{"compound": "monoclinic AgBSe2", "space_group": "P2_1, No. 4", "method": "r2SCAN+rVV10", "44 component of the elastic stiffness tensor in Voigt notation [GPa]": 27.8, "55 component of the elastic stiffness tensor in Voigt notation [GPa]": 18.5, "66 component of the elastic stiffness tensor in Voigt notation [GPa]": 8.9, "15 component of the elastic stiffness tensor in Voigt notation [GPa]": -3.2, "25 component of the elastic stiffness tensor in Voigt notation [GPa]": -2.6, "35 component of the elastic stiffness tensor in Voigt notation [GPa]": -0.5}
{"compound": "orthorhombic PtGd", "space_group": "Pnma, No. 62", "method": "r2SCAN meta-GGA", "11 component of the elastic stiffness tensor in Voigt notation [GPa]": 128, "12 component of the elastic stiffness tensor in Voigt notation [GPa]": 94.1, "13 component of the elastic stiffness tensor in Voigt notation [GPa]": 76.7, "22 component of the elastic stiffness tensor in Voigt notation [GPa]": 152, "23 component of the elastic stiffness tensor in Voigt notation [GPa]": 102, "33 component of the elastic stiffness tensor in Voigt notation [GPa]": 157}
{"compound": "monoclinic SbF5", "space_group": "C2/c, No. 15", "method": "r2SCAN+rVV10", "44 component of the elastic stiffness tensor in Voigt notation [GPa]": 11.2, "55 component of the elastic stiffness tensor in Voigt notation [GPa]": 23.8, "66 component of the elastic stiffness tensor in Voigt notation [GPa]": 11.8, "15 component of the elastic stiffness tensor in Voigt notation [GPa]": -7.9, "25 component of the elastic stiffness tensor in Voigt notation [GPa]": 4.6, "35 component of the elastic stiffness tensor in Voigt notation [GPa]": -25.0}
{"compound": "monoclinic IrZn2CaO6", "space_group": "C2/c, No. 15", "method": "r2SCAN meta-GGA", "11 component of the elastic stiffness tensor in Voigt notation [GPa]": 171, "12 component of the elastic stiffness tensor in Voigt notation [GPa]": 95.7, "13 component of the elastic stiffness tensor in Voigt notation [GPa]": 101, "22 component of the elastic stiffness tensor in Voigt notation [GPa]": 220, "23 component of the elastic stiffness tensor in Voigt notation [GPa]": 106, "33 component of the elastic stiffness tensor in Voigt notation [GPa]": 267}
{"compound": "trigonal Ti3GeCN", "space_group": "P-3m1, No. 164", "method": "r2SCAN meta-GGA", "11 component of the elastic stiffness tensor in Voigt notation [GPa]": 357, "12 component of the elastic stiffness tensor in Voigt notation [GPa]": 92.7, "13 component of the elastic stiffness tensor in Voigt notation [GPa]": 131, "33 component of the elastic stiffness tensor in Voigt notation [GPa]": 355, "44 component of the elastic stiffness tensor in Voigt notation [GPa]": 143, "14 component of the elastic stiffness tensor in Voigt notation [GPa]": 3.7}
{"compound": "ScZrTi2N4", "space_group": "P2/m", "method": "r2SCAN meta-GGA", "46 component of the elastic stiffness tensor in Voigt notation [GPa]": 19.9}
{"compound": "tetragonal Al7CuLa2", "space_group": "P4mm, No. 99", "method": "r2SCAN meta-GGA", "11 component of the elastic stiffness tensor in Voigt notation [GPa]": 134, "12 component of the elastic stiffness tensor in Voigt notation [GPa]": 40.5, "13 component of the elastic stiffness tensor in Voigt notation [GPa]": 57.5, "33 component of the elastic stiffness tensor in Voigt notation [GPa]": 136, "44 component of the elastic stiffness tensor in Voigt notation [GPa]": 61.1, "66 component of the elastic stiffness tensor in Voigt notation [GPa]": 56.4}
{"compound": "orthorhombic Ga2AgSrSi", "space_group": "Imm2, No. 44", "method": "r2SCAN meta-GGA", "11 component of the elastic stiffness tensor in Voigt notation [GPa]": 114, "12 component of the elastic stiffness tensor in Voigt notation [GPa]": 39.9, "13 component of the elastic stiffness tensor in Voigt notation [GPa]": 45.2, "22 component of the elastic stiffness tensor in Voigt notation [GPa]": 110, "23 component of the elastic stiffness tensor in Voigt notation [GPa]": 35.8, "33 component of the elastic stiffness tensor in Voigt notation [GPa]": 133}